First-principles data

Formula  Symmetry  System  Theory  Remark  Result  observed
VSb (vanadium antimonide)  P6/mmm  -  PBEsol+DMFT  -  Sommerfeld coefficient γ 7.306 mJ/(mol K²)  -
Ti₆NiP₂  P6̄2m  -  r2SCAN meta-GGA  -  distance to the convex hull 24 meV per atom; cohesive energy 5.26 eV/atom; density of states at the Fermi level 0.80 per eV per atom; Sommerfeld parameter γ from the bare DOS at EF 17.01 mJ/(mol K²); crystallographic density Dx 5.11 g/cc  -
Ca₂HfO₄  Pbam  -  r2SCAN+rVV10, quasi-harmonic to first order, at constant pressure, with the electrons' part, if any  -  constant-pressure heat capacity Cp at 300 K computed with the r2SCAN functional 141.4 J/(mol K)  -
PrV2Al20  Fd-3m  -  r2SCAN meta-GGA  -  distance to the convex hull 0.0 meV per atom; density of states at the Fermi level 0.36 per eV per atom; Sommerfeld parameter γ from the bare DOS at EF 19.3 mJ/(mol K²); crystallographic density Dx 3.43 g/cc  Sommerfeld coefficient = 897 mJ/(mol K²) (approximate, just above Tc of 0.05 K)
Ga₃NP₂  Imm2  -  PET-OMAD-S (machine-learned potential)  -  lowest zone-center optical phonon frequency (negative if imaginary) 104.3 cm^-1; coefficient of linear expansion at 300 K averaged over the three principal axes 5.423 10⁻⁶/K; average Grüneisen parameter at 300 K 0.791; heat capacity at 300 K under constant pressure 126.00 J/(mol K); third-law entropy at 298.15 K 142.92 J/(mol K)  -
Hf₂Fe₃Co  R3̄m  -  r2SCAN meta-GGA  -  distance to the convex hull 23 meV per atom; cohesive energy 5.50 eV/atom; density of states at the Fermi level 0.53 per eV per atom; Sommerfeld parameter γ from the bare DOS at EF 7.50 mJ/(mol K²); crystallographic density Dx 11.26 g/cc; SOC-corrected formation energy -0.268 eV/atom  -
CrFe3  P63/mmc  -  PBEsol+DMFT  -  Sommerfeld coefficient γ 18.692 mJ/(mol K²)  -
co-substituted Ni₂In₃ (Fe on 4/8 Ni sites, Ga on 4/12 In sites)  -  -  r2SCAN meta-GGA  it fails the test of stability  (V_compound − V_elements)/V_elements -10.14 %; enthalpy of formation -0.0883 eV/atom; decomposition energy (compound minus competing phases) 0.1080 eV/atom  -
ordered Nb₀.₅Ta₀.₅Co₅  P312  at 1.5 GPa  PBEsol+DMFT  -  Sommerfeld coefficient γ 48.048 mJ/(mol K²)  -
Y₆Au₂Zn  Immm  -  r2SCAN meta-GGA  -  distance to the convex hull 76 meV per atom; cohesive energy 4.16 eV/atom; density of states at the Fermi level 0.86 per eV per atom; Sommerfeld parameter γ from the bare DOS at EF 18.27 mJ/(mol K²); crystallographic density Dx 6.79 g/cc; SOC-corrected formation energy -0.514 eV/atom  -
Fe₃CoSi₄  P3  -  PBEsol, harmonic  -  ω_upper/ω_lower for the first phonon band gap (PBEsol, 1 if none) 1.02; PBEsol zero-point energy 55.7 meV per atom; vibrational contribution to the entropy at T = 298 K from DFT-PBEsol 155.2 J/(mol K)  -
Ag₅Al  P2/m  -  r2SCAN meta-GGA  -  distance to the convex hull 34 meV per atom; cohesive energy 3.01 eV/atom; density of states at the Fermi level 0.26 per eV per atom; Sommerfeld parameter γ from the bare DOS at EF 3.72 mJ/(mol K²); crystallographic density Dx 9.27 g/cc  -
Rb₂Ga(IO₃)₆  R3̄  -  r2SCAN meta-GGA  -  distance to the convex hull 17 meV per atom; cohesive energy 3.02 eV/atom; density of states at the Fermi level 0.30 per eV per atom; Sommerfeld parameter γ from the bare DOS at EF 19.2 mJ/(mol K²); crystallographic density Dx 5.01 g/cc; SOC-corrected formation energy -0.670 eV/atom  -
LaYPt  P4/nmm  -  r2SCAN meta-GGA  -  distance to the convex hull 39 meV per atom; cohesive energy 5.50 eV/atom; density of states at the Fermi level 1.12 per eV per atom; Sommerfeld parameter γ from the bare DOS at EF 7.92 mJ/(mol K²); crystallographic density Dx 8.37 g/cc; SOC-corrected formation energy -0.913 eV/atom  -
V₂Rh₂Pd  P4/mbm  -  r2SCAN meta-GGA  -  distance to the convex hull 104 meV per atom; cohesive energy 5.16 eV/atom; density of states at the Fermi level 0.71 per eV per atom; Sommerfeld parameter γ from the bare DOS at EF 8.35 mJ/(mol K²); crystallographic density Dx 9.69 g/cc  -
Pd (palladium)  -  -  PBEsol+DMFT  -  Sommerfeld coefficient γ 6.704 mJ/(mol K²)  Sommerfeld coefficient = 9.87 mJ/(mol K²) (calorimetric, 99.999% pure)